With HSE06, we obtain for Mg6NiMnO8 (P4/mmm) an electronic dielectric constant of 3.44, a real part of the refractive index of 1.85, a double refraction of 0.038, an electronic zero-frequency reflectivity R(0) of 0.089 and a clamped-ion polarisability of 16.3 Å³ per formula unit.

With HSE06, we obtain for Na3Y2BiSe6 (C2/m) a calculated minimum vertical gap between the valence and conduction bands of 3.51 eV, a calculated Eg^SOC of 2.62 eV and a calculated min. direct gap (incl. SOC) of 2.71 eV.